At the LDA level, Cu1 Ni2 Ru1 (P4/mmm, #123) shows a unit cell volume of 44.23 Å³ and a number of atoms in the cell of 4.
At the GGA-PBE level, YBi2O4Cl (P4/mmm) shows a cell volume (Z = 1) of 137.8 Å³.
According to rev-vdW-DF2, Hf1 Mo16 O64 Zr7 (C2/m, #12) has a volume of the conventional unit cell of 2797 Å³, a number of formula units Z of 2 and a volume per atom of 15.89 Å³.
According to GGA-PBEsol, potarite (PdHg) (P4/mmm, #123) has a conventional cell volume (2 atoms) of 34.14 Å³.
At the revTPSS level, LuOs2Si2 (I4/mmm) shows a cell volume V of 156.1 Å³ and a number of formula units Z of 2.
According to r²SCAN, Fe1 Ni4 Pd4 (I4/mmm, #139) has a unit cell volume (18 atoms) of 229.7 Å³ and a volume per atom of 12.76 Å³.
At the r²SCAN level, Pb2ZrHfO6 (R3m) shows a unit cell volume (hexagonal axes, 30 atoms) of 434.6 Å³.
At the LDA level, MgWRh2 (P4/mmm) shows a unit cell volume (Z = 1) of 56.95 Å³.